Simulation summary

At the r2SCAN+U level, K$_{2}$MnCl$_{4}$F$_{2}$ in C2/m shows a 2p orbital population per F atom (occupied states) of 5.6 and a centroid of the occupied F 2p PDOS (E$_{VBM}$ = 0) of -3.14 eV.
At the r2SCAN+rVV10 level, La$_{5}$PdSe$_{4}$ in I4/mmm shows a 5d orbital population per La atom (occupied states) of 2.1, an occupied La 5d band centre relative to E$_{F}$ of -2.92 eV, a 4f orbital population per La atom (occupied states) of 0.2, an occupied La 4f band centre relative to E$_{F}$ of -2.41 eV, a 4d orbital population per Pd atom (occupied states) of 9.2 and an occupied Pd 4d band centre relative to E$_{F}$ of -3.36 eV.
At the r²SCAN level, BaNiSbH$_{2}$ in P6$_{3}$/mmc shows a 5p orbital population per Sb atom (occupied states) of 4.1, an occupied Sb 5p band centre relative to E$_{F}$ of -2.20 eV, a 1s orbital population per H atom (occupied states) of 1.3 and an occupied H 1s band centre relative to E$_{F}$ of -4.43 eV.
According to r²SCAN, SrMn$_{2}$Si$_{2}$ in I4/mmm has a 3d orbital population per Mn atom (occupied states) of 5.6, an occupied Mn 3d band centre relative to E$_{F}$ of -3.19 eV, a 3p orbital population per Si atom (occupied states) of 3.6 and an occupied Si 3p band centre relative to E$_{F}$ of -2.81 eV.